Simulation summary

tetragonal Y2Mg2Fe [I4/mmm, #139]
functional: r²SCAN
DOS at EF: 0.69 per eV per atom

tetragonal Sc2TiRh5B2 [P4/mbm, #127]
functional: r²SCAN
DOS at EF: 0.21 per eV per atom